Nowotny–Juza LiCdAs, temperature: 300, grain: 50, mass of: Cd, mass: 65.4 by Boltzmann equation in r²SCAN, with Cd's mass set to 65.4 → relative coherence contribution to the lattice thermal conductivity at room temperature (BTE, r2SCAN, one element's mass changed) 1 %, 4-phonon to total scattering rate ratio τ_4ph⁻¹/τ_tot⁻¹ for heat-carrying modes with one element's mass rescaled (phonon BTE, r2SCAN, 300 K) 15 %, phonon mean free path at 50% cumulative lattice thermal conductivity at room temperature (BTE, r2SCAN, one element's mass changed) 121.5 nm, r2SCAN phonon thermal conductivity in the a direction at room temperature from Boltzmann transport theory with one element's mass artificially altered 7.53 W m⁻¹ K⁻¹, b-direction κ_ph at room temperature from the Peierls–Boltzmann equation at the r²SCAN level, with one element assigned a different atomic mass 7.53 W m⁻¹ K⁻¹, c-axis lattice thermal conductivity at room temperature from the Boltzmann transport equation in r2SCAN with the atomic mass of one element altered 7.53 W m⁻¹ K⁻¹